Computed values

[DFT (r2SCAN)] NiPd₃Si₄ (nickel palladium silicide) in No. 11: superconducting temperature at other mu star (0.10) = 0.30 K, superconducting temperature at other mu star (0.16) = 0.00 K
[DFT (r2SCAN)] rock-salt lanthanum monoselenide in No. 225: superconducting temperature at other mu star (0.10) = 1.0 K, superconducting temperature at other mu star (0.16) = 0.23 K
[PBEsol with spin–orbit coupling] intermetallic Ca₂Pt₃Zn in No. 166: superconducting temperature at other mu star (0.10) = 0.00 K, superconducting temperature at other mu star (0.16) = 0.00 K
[PBEsol with spin–orbit coupling] Bi₄InSe₇ (bismuth indium selenide) in No. 164: superconducting temperature at other mu star (0.10) = 20 K, superconducting temperature at other mu star (0.16) = 17 K
[DFT (r2SCAN)] intermetallic Ca₂Cu₂Ga in No. 71: superconducting temperature at other mu star (0.10) = 0.11 K, superconducting temperature at other mu star (0.16) = 0.00 K